DFT results

| crystal | space group | method | free-carrier plasma frequency ωp [eV] |
|---|---|---|---|
| LaGa2 | P6/mmm | r2SCAN, from the optical spectrum | 3.84 |